Computed values

Task: estimate the r2SCAN result for Fe3Co4Al (P4/mmm).
Answer: heat of formation -0.31 eV per atom

Q: What does r2SCAN+rVV10 give for orthorhombic Ba₂SbSe₅Te(010) (No. 36) (top layer Se, then Te and Se)?
A: The surface relaxation Δz of the outer Se atoms (relative to the slab center, outward positive) is -0.29 Å.

Task: estimate the r2SCAN result for the neutral point defect Sc_{Cu} in hexagonal Al₃Cu₂Sc (No. 191) (36-atom cell).
Answer: D(E) averaged from about 0.4 eV below to about 0.4 eV above E_F 0.378 states/eV per atom

Task: estimate the r2SCAN result for the (111) surface of ScPtBi (F-43m) (ending in Sc over Pt).
Answer: E_vac − E_F 3.43 eV

Task: estimate the r2SCAN+rVV10 result for triclinic C₇H₆BrN₃O (No. 2).
Answer: unsigned quadrupole coupling constant (QCC) of Br 557 MHz and highest Br NQR frequency 279 MHz

Q: What does r2SCAN give for the (010) surface of ZrCuSn (Pnma) (8.6 Å film)?
A: The mean nearest-neighbour (NN) spacing is 2.639 Å, the geometric slab thickness excluding atomic radii is 6.993 Å and the smallest interatomic separation is 2.515 Å.

Q: What does r2SCAN give for FeCoSn4 (I422)?
A: The average volume per atom is 19.0 Å3/atom.

Task: estimate the r2SCAN+rVV10 result for Hf3CBi2 (Immm).
Answer: plasma energy ħω_p 4.06 eV, root-mean-square Fermi velocity 5.32 ×10⁵ m/s, ρ_0 × λ 17.3 ×10⁻¹⁶ Ω m², lowest free-carrier plasma energy 2.19 eV, largest intraband plasma frequency 5.64 eV and best-axis ρλ 9.23 ×10⁻¹⁶ Ω m²

Task: estimate the r2SCAN with HSE06 band edges result for F on O's site in TlAlSiO4 (Pnma) (site 4c at 0.01 0.25 0.56) (remark: further charges may be stable).
Answer: ε(−/+) − E_v 4.75 eV and E_c − ε(−/+) 0.07 eV

Q: What does r2SCAN give for tetragonal Pd₇Sb₂Zn (No. 139)?
A: The average volume per atom is 17.3 Å3/atom.

Q: What does revPBE give for hcp Zn?
A: The elastic modulus C66 is 51.0 GPa.
In the lab, Zn (P63/mmc) shows a C66 of 63.6 GPa (hexagonal, single crystal, 298 K).

Task: estimate the r2SCAN+rVV10 result for hexagonal AsFr₂Rb (No. 194).
Answer: calculated E_g (with SOC) 0.00 eV